Calculated properties

(C2H6)(CH4)(AsClF2)·2HF (P1) by r2SCAN+rVV10 -> volume of the conventional unit cell 228.7 Å³, number of atoms in the cell 21, volume per atom 10.89 Å³
Nb6Mn6BeSi5 (P-62m) by r²SCAN -> volume of the conventional unit cell (Z = 1) 258.1 Å³, volume per atom 14.34 Å³
C15 ZrZn2 (Fd-3m) by GGA-PBEsol -> volume of the conventional unit cell 386.7 Å³, number of atoms in the cell 24
Heusler LiAg2Sn (Fm-3m) by optB88-vdW -> volume of the conventional unit cell 297.3 Å³, number of atoms in the cell 16, volume per atom 18.58 Å³
HgYAuGa (F-43m) by PET-OMat-S (machine-learned potential) -> volume of the conventional unit cell (16 atoms) 339.4 Å³
Pb4SBr6 (Imm2) by r2SCAN+rVV10 -> volume of the conventional unit cell (Z = 2) 670.8 Å³
GaAl4N2Sb3 (R3m) by PET-OMat-S (machine-learned potential) -> volume of the conventional unit cell (hexagonal axes) 636.0 Å³, number of atoms in the cell 30
KBrCl2 (R-3m) by r²SCAN -> volume of the conventional unit cell (hexagonal axes, 12 atoms) 347.4 Å³
GaAl5 (C2/m) by GGA-PBEsol -> volume of the conventional unit cell 197.3 Å³, number of formula units Z 2
BaSrSi4 (P2/m) by WC -> volume of the conventional unit cell 143.8 Å³, number of formula units Z 1
Sr2Ni5O12 (C2/m) by r2SCAN+rVV10 -> volume of the conventional unit cell (38 atoms) 451.1 Å³, volume per atom 11.87 Å³
ZrSiO4 (F222) by SevenNet-0+D3(BJ) (machine-learned potential) -> volume of the conventional unit cell (48 atoms) 916.5 Å³
VRu2Si (P4/mmm) by BEEF-vdW -> volume of the conventional unit cell 52.37 Å³, number of formula units Z 1
La2Rh3Ga (R-3m) by r²SCAN -> volume of the conventional unit cell (hexagonal axes, 18 atoms) 343.1 Å³
Cs5AgSe3 (P-62m) by PET-OMAD-S+D3(BJ) (machine-learned potential) -> volume of the conventional unit cell (9 atoms) 350.1 Å³, volume per atom 38.90 Å³
SrCaNi2O4 (I4/mmm) by PET-OMat-S (machine-learned potential) -> volume of the conventional unit cell 205.3 Å³, number of formula units Z 2
In2Al5Sb6As (R3m) by GGA-PBEsol -> volume of the conventional unit cell (hexagonal axes) 1254 Å³, number of formula units Z 3
LiPdAl2 (Fm-3m) by PET-OMAD-S (machine-learned potential) -> volume of the conventional unit cell (16 atoms) 221.2 Å³
CuBSe2 (Pna21) by r²SCAN -> volume of the conventional unit cell (16 atoms) 271.2 Å³
CaZn2As2 (P-3m1) by revTPSS -> volume of the conventional unit cell 102.4 Å³, number of formula units Z 1
La3Ir2Zn3 (Cmcm) by r²SCAN -> volume of the conventional unit cell (Z = 4) 726.4 Å³
KBi2NbS6 (C2/m) by GGA-PBEsol -> volume of the conventional unit cell 1016 Å³, number of formula units Z 4
YRh2GaSi (P4/nmm) by r²SCAN -> volume of the conventional unit cell 169.2 Å³, number of formula units Z 2
NiZnSn2 (P-3m1) by GGA-PBE -> volume of the conventional unit cell (Z = 1) 79.01 Å³